Simulation summary

When the vacancy–iron complex (v_O–Fe_Ti) in tetragonal strontium titanate is calculated with DFT (r2SCAN) (remark: sensitive to the host's soft mode; the perfect host can distort, which the reference lacks), the (+3/+4) transition level above the valence band is -0.02 eV, the (+2/+3) triple donor level above the valence band is 0.35 eV, the (+1/+2) double donor level above the valence band is 1.11 eV and the (0/+1) donor level above the valence band is 2.28 eV. We ran r²SCAN with HSE06 band edges on nickel substituting for silicon (Ni_Si) in 21R-silicon carbide (Wyckoff site 3a, x = 0, y = 0, z = 0.24) and found that its (+1/+2) double donor level above the valence band is 0.29 eV, its (+1/+2) double donor level below the conduction band is 2.45 eV, its (0/+1) donor level above the valence band is 0.79 eV, its (0/+1) donor level below the conduction band is 1.95 eV, its (-1/0) acceptor level above the valence band is 1.48 eV and its (-1/0) acceptor level below the conduction band is 1.26 eV. When an interstitial hydrogen atom (H_i) in monoclinic ScAl3N4 (Cm, #8) is calculated with hybrid DFT (HSE06), the (-1/+1) transition level above the valence band is 3.05 eV and the (-1/+1) transition level below the conduction band is 1.98 eV. When a tellurium-on-mercury antisite (Te_Hg) in orthorhombic HgCd2Te3 (Cmc2_1, #36) is calculated with hybrid DFT (HSE06), the (+1/+2) double donor level above the valence band is 0.09 eV, the (+1/+2) double donor level below the conduction band is 0.97 eV, the (0/+1) donor level above the valence band is 0.25 eV and the (0/+1) donor level below the conduction band is 0.81 eV.